Computed values

r2SCAN+rVV10 gives Ba2Bi3 in Immm a shear modulus of 18 GPa and a Young's modulus of elasticity of 47 GPa.
r²SCAN predicts that ScPd6Ag in P4/mmm has a shear modulus of 48.3 GPa, a Young's modulus of elasticity of 131 GPa, a Poisson's ratio ν of 0.36, a density of 10.5 g cm⁻³, a bulk modulus of elasticity of 158 GPa and a universal anisotropy index A^U of 1.8.